rhombohedral Pt3CoCa2 in R-3m by HISS (remark: not the ground state) → volume of the conventional unit cell (hexagonal axes) 329.5 Å³, number of formula units Z 3, volume per atom 18.30 Å³
ScUS3 in Cmcm by r2SCAN meta-GGA → cell volume 423.8 Å³, number of formula units Z 4
trigonal AlIn2P3 in P-3m1 by GGA-PBE → unit cell volume 117.3 Å³, number of atoms in the cell 6
Cu2NiO2 in R-3m by HISS (remark: doubtful: it relaxed to a cell whose proportions differ from the given one's by over 8%) → volume of the conventional unit cell (hexagonal axes) 149.2 Å³, number of formula units Z 3, volume per atom 9.945 Å³
monoclinic P4S3I2 in Cm by r2SCAN+D4 → unit cell volume 543.1 Å³, number of formula units Z 2
tetragonal Co4Ti3 in I4/mmm by GGA-PBEsol → volume of the unit cell 176.1 Å³, number of formula units Z 2
cubic SnF4 in I-43m by DFT-LDA → cell volume (Z = 2) 119.1 Å³, volume per atom 11.91 Å³
orthorhombic AlInBP3 in Imm2 by MACE-MPA-0 (machine-learned potential) → cell volume 229.7 Å³, number of atoms in the cell 12, volume per atom 19.14 Å³
triclinic Ti4CaO8 in P-1 by r2SCAN+U+rVV10 → cell volume 170.7 Å³, number of atoms in the cell 13
Ge3Si in P-4m2 by r2SCAN meta-GGA → unit cell volume (4 atoms) 88.22 Å³
orthorhombic K2Se3 in Pnma by r2SCAN meta-GGA → cell volume (20 atoms) 618.6 Å³, volume per atom 30.93 Å³
Ga4PN2Sb in P-4m2 by GGA-PBEsol → unit cell volume 136.7 Å³, number of atoms in the cell 8
NiAs-type TiSb by GGA-PBEsol → conventional cell volume (4 atoms) 85.22 Å³
CuAu-ordered AlGaAs2 in P-4m2 by GFN1-xTB (tight binding) → unit cell volume 91.21 Å³, number of formula units Z 1, volume per atom 22.80 Å³
orthorhombic W3Nb in Ama2 by GGA-PBE → conventional cell volume 268.8 Å³, number of formula units Z 4
monoclinic GaAlFe4B4 in C2/m by r2SCAN meta-GGA → unit cell volume 181.8 Å³, number of atoms in the cell 20
trigonal Al6Pt5Y3 in P-3m1 by r2SCAN meta-GGA → unit cell volume (Z = 1) 269.1 Å³, volume per atom 19.22 Å³
AgCuAl2S4 in I-42m by r2SCAN+D3(BJ) → cell volume V 310.3 Å³, number of formula units Z 2
rhombohedral MgSc2O4 in R3m by GGA-PBEsol → cell volume (hexagonal axes, Z = 3) 253.7 Å³, volume per atom 12.08 Å³
pyrochlore Ir2Cd2O7 by r2SCAN meta-GGA → cell volume V (Z = 8) 1037 Å³
tetragonal ZrPb2O2Se2 in I4/mmm by HSE06 hybrid DFT → unit cell volume (Z = 2) 285.6 Å³, volume per atom 20.40 Å³
PbPtF6 in R-3 by optB86b-vdW → cell volume V (hexagonal axes) 318.5 Å³, number of formula units Z 3
trigonal Sc4B in P-3m1 by r2SCAN meta-GGA → cell volume V 108.0 Å³, number of atoms in the cell 5
K2Pd in Fm-3m by r2SCAN+rVV10 → unit cell volume (12 atoms) 450.8 Å³